Calculations on CuMg2F6 (P42/mnm, No. 136) with r2SCAN meta-GGA yield a volumetric mass density of 3.81 g/cm³. With r2SCAN meta-GGA, we obtain for YTh2C6 (C2/c, No. 15) a volumetric mass density of 7.58 g/cm³, a formation energy with respect to competing phases of 34 meV per atom, a cohesive energy of 7.22 eV atom⁻¹ and a density of states at the Fermi level of 0.30 per eV per atom. Calculations on HfTaFeCoAs2 (Pmn21, No. 31) with r2SCAN meta-GGA yield a volumetric mass density of 11.11 g/cm³, a formation energy with respect to competing phases of 85 meV per atom and a cohesive energy of 5.49 eV atom⁻¹. With r2SCAN meta-GGA, we obtain for Ba8As5H (C2, No. 5) a volumetric mass density of 4.96 g/cm³, a formation energy with respect to competing phases of 14 meV per atom and a cohesive energy of 3.62 eV atom⁻¹. Calculations on Ca2NiPtGa (Cm, No. 8) with r2SCAN meta-GGA yield a volumetric mass density of 6.657 g/cm³, an average nearest-neighbor distance of 2.678 Å, a Ni–neighbour distance averaged over the 10 closest atoms of 2.852 Å and a Pt–neighbour distance averaged over the 10 closest atoms of 2.872 Å. Calculations on L10 FeNi (P4/mmm) with r2SCAN meta-GGA yield a volumetric mass density of 8.55 g/cm³, a formation energy with respect to competing phases of -7 meV per atom, a cohesive energy of 4.75 eV atom⁻¹ and a density of states at the Fermi level of 0.61 per eV per atom. As measured, FeNi (tetrataenite, P4/mmm) has a density of 8.28 g/cm³. Calculations on B2GaAl2N5 (I-4m2) with r2SCAN meta-GGA yield a volumetric mass density of 4.128 g/cm³, an average nearest-neighbor distance of 1.758 Å, an a-axis lattice constant of 2.868 Å, a lattice parameter c of 21.06 Å and a mean B-site bond distance (CN = 4) of 1.670 Å. Calculations on Ta8SbSe (Pmma, No. 51) with r2SCAN meta-GGA yield a volumetric mass density of 13.89 g/cm³, a cohesive energy of 7.07 eV atom⁻¹ and a density of states at the Fermi level of 0.681 per eV per atom.